Simulation summary

Within r2SCAN, Rh$_2$MnO$_5$H (P6$_3$/mmc) (remark: the magnetic order is undecided) is found to have a net moment of 0.00 μB per formula unit.
Within r2SCAN, Cu27Pb2Sn24Sb4 (C2/m) is found to have a magnetic moment per formula unit of 0.00 μB.
Within r²SCAN+rVV10, CdPtSr (Pnma) is found to have a magnetic moment per formula unit of 0.00 μB.
Within r2SCAN, HgSiSe$_3$ (C222$_1$) is found to have a net magnetic moment per formula unit of 0.00 μB.
NiVLu$_2$O$_6$ (R-3) was studied in rMS-RPBEl (remark: another spin order may be lower), where its total magnetic moment equals 3.0 μB per formula unit.
Y$_3$Te$_4$ (Pbam) was studied in r²SCAN+rVV10, where its total spin moment equals 0.00 μB per formula unit.
Within r²SCAN+U, TiCoSr$_2$O$_6$ (Fm-3m) (remark: the magnetic order is undecided) is found to have a magnetic moment per formula unit of 1.0 μB.
Within HSEsol, Au$_3$CsTe$_2$ (P-3m1) is found to have a total magnetic moment per formula unit of 0.00 μB.
Within r2SCAN, Ga$_3$Y$_2$ (I4/mmm) is found to have a magnetic moment per formula unit of 0.00 μB.
Ga$_3$Y$_4$Ca (I4/mcm) was studied in r2SCAN, where its total spin moment equals 0.76 μB per formula unit.
Within r²SCAN+rVV10, MoBiO$_3$ (P2$_1$/c) (remark: the magnetic order is undecided) is found to have a total spin moment of 0.1 μB/formula unit.
Within optB88-vdW, PtPd2Co3Si3 (Amm2) (remark: another spin order may be lower) is found to have a total spin moment of 1.29 μB/formula unit.